DFT results

compound; symmetry; system; functional; remark; result
IrZnSr₂O₆; P-1; -; r²SCAN; -; "electron mass (at 7° from b) 1.4 m_e; electron mass (at 7° from a) 1.4 m_e; electron mass (normal to the ab plane) 24 m_e"
cubic Nb₃Au(100) deposited on orthorhombic Na₂S₅(001); -; -; r2SCAN+rVV10; this method failed a lab check: work of separation; work of separation 3.79 J/m²
Mg₂Y₂O₅ on a Ge substrate; -; -; r2SCAN with hybrid band edges; "a learned potential made the glass; this method failed its lab check"; "electron barrier 2.555 eV; hole barrier 2.498 eV"
Rh₅Mo₃; Amm2; -; PBEsol; without LO-TO splitting; top optical phonon 246 cm-1
Fe₁₄MnSi; Cmmm; (111)-oriented surface; r²SCAN; -; surface energy 2.36 J/m2
C₇H₃N₂NaO₆; P3₁21; -; r2SCAN+rVV10; -; "mean Bader charge (Na) 0.90 e; mean Bader charge (C) 0.35 e; mean Bader charge (O) -0.77 e; mean Bader charge (N) 0.38 e; mean Bader charge (H) 0.15 e"
ZrMnRbF₇; Cmcm; -; r2SCAN+U; -; "Neel temperature 0.67 K; mean field temperature 1.4 K; Curie Weiss temperature -1.9 K"
KRbF₂; P6₃/mmc; start: r²SCAN; G₀W₀@r2SCAN; -; "least direct gap by G0W0 from r2SCAN 10.12 eV; excess of the least direct gap over the band gap by G0W0 from r2SCAN 0.00 eV"
Cu₂Mg₂Ca; I4/mmm; -; LDA; -; lowest optical phonon at the zone centre (negative if imaginary) 113.5 cm⁻¹
GaHf₄C₂Sb; P-6m2; -; r²SCAN; -; "width of hyperbolic range 0.00 eV; mean interband ε2 from 800 to 2500 nm 39"
Fe₄Li₂O₃F₈; P-1; -; r2SCAN+U; -; volume 11.6 Å³/atom
Sr6Bi2AsSe; P21/c; -; r2SCAN+rVV10; -; "field gradient Vzz (Bi) -15.3 ×10²¹ V/m²; field gradient's asymmetry (Bi) 0.67; quadrupole coupling size (Bi) 156 MHz; highest NQR line (Bi) 25.0 MHz; field gradient Vzz (As) -5.22 ×10²¹ V/m²; field gradient's asymmetry (As) 0.88"
AlGeTe₃; P-31m; absolute temperature 300 K; r2SCAN+rVV10; -; "lattice thermal conductivity (a) 5.0 W/(m K); lattice thermal conductivity (b) 5.0 W/(m K); lattice thermal conductivity (c) 1.1 W/(m K)"
NiY₂P₂; P6₃/mmc; -; HSE06; -; computed band gap 0.00 eV
VMnCa₂O₆; P-1; -; r2SCAN+U; -; "states at the Fermi level per eV per atom of its element (Ca 3d) 0.001; states at the Fermi level per eV per atom of its element (Mn 3d) 0.060; states at the Fermi level per eV per atom of its element (V 3d) 0.020; states at the Fermi level per eV per atom of its element (O 2p) 0.012"
K2BeGeTe4; I-4; +1% biaxial strain in the (001) plane; PBEsol; -; "lowest optical phonon at the zone centre (negative if imaginary) 35.76 cm⁻¹; mean electronic relative permittivity 8.029; long-wavelength refractive index (mean over directions) 2.833"